Ag8InGa4 in #12
functional: r²SCAN
spectral extent of optical hyperbolicity: 0.00 eV
mean interband ε″ (800–2500 nm): 61